Computed values

HSE06 gives the complex formed by an O-on-N substitution and a C-on-N substitution in gallium nitride GaN an E_b (isolated defects minus complex) for E_F = E_v + E_g/2 of 0.52 eV, an E_b (isolated defects minus complex) for n-type limit, E_F = E_c of 0.52 eV and an E_b (isolated defects minus complex) for neutral defects of 2.93 eV.
r2SCAN gives the copper indium germanide Cu6InGe [Pmm2, No. 25] a closest Cu–Cu contact distance of 2.54 Å, a distance between the nearest copper and germanium atoms of 2.59 Å and a distance between the nearest copper and indium atoms of 2.67 Å.
r2SCAN gives TaB2 on CdTe(110) an interface energy E_int of 1.20 J m-2.
r2SCAN predicts that TiNiZnIn intermetallic [F-43m, No. 216] has a second-order elastic constant C11 of 159 GPa, a second-order elastic constant C12 of 122 GPa and a second-order elastic constant C44 of 71.1 GPa.
r2SCAN gives BaGePt3Si [Cmcm, No. 63] a L* (CIELAB colour) of 70, a colour parameter a* of 6, a colour coordinate b* of -4 and a C* value in CIELAB color space of 8.
r2SCAN gives the cobalt iridium sulfide Co8IrS8 [Fm-3m, No. 225] a N_3d(E_F) of Co in states/(eV·Co atom) of 0.46, a N_5d(E_F) of Ir in states/(eV·Ir atom) of 0.038 and a N_3p(E_F) of S in states/(eV·S atom) of 0.096.
r2SCAN+rVV10 predicts that the cesium indium tin chloride CsInSnCl6 [P312, No. 149] has a theoretical lowest direct bandgap of 3.35 eV and a theoretical band gap in the presence of spin-orbit coupling of 3.12 eV.
the Bethe-Salpeter equation for an X-ray absorption spectrum (on r2SCAN's bands) gives Rb2OsO2F4 [I4/mmm] a F K-edge XANES first-peak cross section (BSE) of 1.64 Mb.
N12-SX gives CuSnBi [I4mm] a theoretical bandgap of 0.00 eV.
r2SCAN predicts that Sc10PdAg3 intermetallic [P63/mmc, No. 194] has a L* (CIELAB colour) of 79, a colour parameter a* of -2, a colour coordinate b* of 6 and a C* value in CIELAB color space of 6.
HSE06+D3 gives ClN2S3 [Pbca, No. 61] a net magnetic moment μ of 0.00 μB per atom.
r2SCAN+U predicts that Li3Cr3TiO8 [R-3m] has an electron mass m* in the basal (ab) plane of 2.8 m_0 and a m_e*[001] of 9.8 m_0.
r2SCAN gives NiGaCm3S7 [P63, No. 173] an average Bader charge of Ni of 0.82 e, an average Bader charge of Ga of 1.32 e, a Bader partial charge averaged over Cm sites of 1.89 e and an average Bader charge of S of -1.11 e.
TASK predicts that the barium magnesium tantalum selenide Ba3MgTa2Se9 [P-3m1, No. 164] has a theoretical lowest direct bandgap of 0.888 eV.
r2SCAN predicts that Sc4CoRu intermetallic [P4/mmm, No. 123] has a modulus of rigidity (G) of 48.1 GPa, a Young's modulus of 120 GPa, a Poisson's ratio of 0.25, a density of 4.81 g/cm^3, a bulk modulus under hydrostatic loading of 78.6 GPa and a universal anisotropy of 0.45.
r2SCAN predicts that GeLa2P3Rh4 [P-4m2, No. 115] has a number of 5d electrons per lanthanum atom in filled states of 2.2, an occupied La 5d band center relative to the Fermi level of -2.98 eV, a number of 4f electrons per lanthanum atom in filled states of 0.2, an occupied La 4f band center relative to the Fermi level of -2.19 eV, a number of 4d electrons per rhodium atom in filled states of 8.3 and an occupied Rh 4d band center relative to the Fermi level of -3.12 eV.
PBEsol predicts that Mg4CdS5 [R3m] has a lowest ω_opt(Γ) (< 0 if imaginary) of 34.97 cm^-1, an ε_∞ (isotropic average) of 4.479, a mean κ_lat (T = 300 K) of 10.76 W/m-K, a κ_L perpendicular to c at 300 K of 14.24 W/m-K, an orientation-averaged phonon thermal conductivity at 300 K for isotopically pure material of 11.15 W/m-K and a directionally averaged long-wavelength refractive index of 2.116.
r2SCAN gives Ti3Si [Cmcm] (no spin) a theoretical bandgap of 0.00 eV.
r2SCAN+rVV10 gives the rubidium mercury tantalum bromide RbHgTaBr6 [P-31c, No. 163] a distance between the nearest tantalum and bromine atoms of 2.52 Å, a distance between the nearest mercury and bromine atoms of 3.47 Å and a distance between the nearest rubidium and bromine atoms of 3.53 Å.
r2SCAN gives SrNi2RhGa4 [R-3m] an unscreened Drude plasma frequency ħω_p of 4.34 eV, an unscreened plasma energy (minimum over polarisation directions) of 2.10 eV, a lowest plasmon excitation energy of 13.67 eV, a plasmonic quality factor −ε_1/ε_2 at 633 nm of 0.35, a total solar absorptance of an opaque surface of 44 % and a T_lum (film thickness 10 nm) of 37 %.
r2SCAN gives GeN5TaY2 [Cmc21, No. 36] a distance between the nearest germanium and nitrogen atoms of 1.85 Å, a distance between the nearest tantalum and nitrogen atoms of 1.98 Å and a distance between the nearest yttrium and nitrogen atoms of 2.37 Å.
r2SCAN predicts that Cu3NbTeSe3 [R3m] has an electronic part of the relative permittivity (ε_el) of 7.45, an ionic dielectric constant ε_ion of 0.29, a refractive index n of 2.73, a birefringence δ of 0.048, a normal-incidence reflectivity from ε_∞ of 0.215 and an electronic polarizability α_e of 30.8 Å³ per formula unit.
r2SCAN+rVV10 predicts that ordered Rb0.5K0.5HgAs [P-3m1, No. 164] (300 K) (remark: metallic, and in good metals electrons carry most of the heat; the lattice part leaves out scattering by electrons, so may be too high) has a κ_L ∥ a (within one 100 nm grain) of 1.3 W/m-K, a phonon thermal conductivity in the b direction inside one 100 nm grain of 1.3 W/m-K and a phonon thermal conductivity in the c direction inside one 100 nm grain of 0.40 W/m-K.
r2SCAN+rVV10 gives Au2ClORb5 [Immm, No. 71] a magnitude of C_Q(Cl) of 3.04 MHz and a highest NQR transition frequency for Cl of 1.53 MHz.